Simulation summary

r²SCAN+U+rVV10 shifted to the HSE06 gap run on CsNa2TiCl6 (space group P1) finished: threshold energy for direct absorption of 1 per micrometer = 2.96 eV, calculated absorption onset relative to the band gap = 0.19 eV, threshold energy for direct absorption of 10 per micrometer = 5.01 eV, absorption coefficient at 589 nm from direct transitions = 0.00 per μm, photovoltaic efficiency limit of a 0.5 μm film from direct optical transitions = 1.5 %
r²SCAN shifted to the HSE06 gap run on farringtonite Mg3(PO4)2 (space group P21/c, No. 14) finished: threshold energy for direct absorption of 1 per micrometer = 7.98 eV, calculated absorption onset relative to the band gap = 0.86 eV, threshold energy for direct absorption of 10 per micrometer = 8.80 eV, absorption coefficient at 589 nm from direct transitions = 0.00 per μm, photovoltaic efficiency limit of a 0.5 μm film from direct optical transitions = 0.0 %
r²SCAN shifted to the HSE06 gap run on Ba6Lu2W3O18 (space group R-3m) finished: threshold energy for direct absorption of 1 per micrometer = 4.19 eV, calculated absorption onset relative to the band gap = 0.08 eV, threshold energy for direct absorption of 10 per micrometer = 4.65 eV, absorption coefficient at 589 nm from direct transitions = 0.00 per μm, photovoltaic efficiency limit of a 0.5 μm film from direct optical transitions = 0.0 %
r²SCAN+U shifted to the HSE06 gap run on Ac2CoFeO6 (space group P4/mmm, No. 123) finished: threshold energy for direct absorption of 1 per micrometer = 3.19 eV, calculated absorption onset relative to the band gap = 0.39 eV, threshold energy for direct absorption of 10 per micrometer = 3.45 eV, absorption coefficient at 589 nm from direct transitions = 0.00 per μm, photovoltaic efficiency limit of a 0.5 μm film from direct optical transitions = 3.3 %
r²SCAN+U+rVV10 shifted to the HSE06 gap run on HgVBr2 (space group P2/c, No. 13) finished: threshold energy for direct absorption of 1 per micrometer = 3.11 eV, calculated absorption onset relative to the band gap = 0.48 eV, threshold energy for direct absorption of 10 per micrometer = 3.17 eV, absorption coefficient at 589 nm from direct transitions = 0.00 per μm, photovoltaic efficiency limit of a 0.5 μm film from direct optical transitions = 3.1 %
r²SCAN shifted to the HSE06 gap run on BaScNpO6 (space group P-31c, No. 163) finished: threshold energy for direct absorption of 1 per micrometer = 3.22 eV, calculated absorption onset relative to the band gap = 0.10 eV, threshold energy for direct absorption of 10 per micrometer = 4.11 eV, absorption coefficient at 589 nm from direct transitions = 0.00 per μm, photovoltaic efficiency limit of a 0.5 μm film from direct optical transitions = 2.3 %
r²SCAN+rVV10 shifted to the HSE06 gap run on KPb2PuBr8 (space group P2/m, No. 10) finished: threshold energy for direct absorption of 1 per micrometer = 4.62 eV, calculated absorption onset relative to the band gap = 1.35 eV, threshold energy for direct absorption of 10 per micrometer = 5.69 eV, absorption coefficient at 589 nm from direct transitions = 0.00 per μm, photovoltaic efficiency limit of a 0.5 μm film from direct optical transitions = 0.1 %